First-principles data

Task: estimate the r2SCAN result for the 193Ir Mössbauer spectrum of Ca<sub>3</sub>Ir<sub>2</sub>Cu<sub>2</sub>Si<sub>4</sub> (space group Immm).
Answer: iridium isomer shift referenced to metallic iridium 0.02 mm/s

Q: What does r2SCAN+rVV10 give for the 193Ir Mössbauer spectrum of La<sub>5</sub>IrS<sub>4</sub> (space group I4/m)?
A: The iridium isomer shift referenced to metallic iridium is 3.65 mm/s.

Task: estimate the r2SCAN result for the 193Ir Mössbauer spectrum of Ti<sub>4</sub>MnIr (space group P4/mmm).
Answer: iridium isomer shift referenced to metallic iridium 1.45 mm/s

Q: What does r2SCAN give for the 193Ir Mössbauer spectrum of Co5Ir (space group C2/m)?
A: The iridium isomer shift referenced to metallic iridium is 0.85 mm/s.

Task: estimate the r2SCAN result for the 193Ir Mössbauer spectrum of Ce7IrBr12 (space group R-3).
Answer: iridium isomer shift referenced to metallic iridium 3.70 mm/s

Task: estimate the r2SCAN result for the 193Ir Mössbauer spectrum of Sr<sub>3</sub>Ni<sub>4</sub>Ir<sub>2</sub>As<sub>6</sub> (space group Immm).
Answer: iridium isomer shift referenced to metallic iridium -0.65 mm/s

Q: What does r2SCAN give for the 193Ir Mössbauer spectrum of SrIrZn (space group Imma)?
A: The iridium isomer shift referenced to metallic iridium is 0.35 mm/s.

Q: What does r2SCAN give for the 193Ir Mössbauer spectrum of Sr2RuIrO6 (space group R-3)?
A: The iridium isomer shift referenced to metallic iridium is -1.68 mm/s.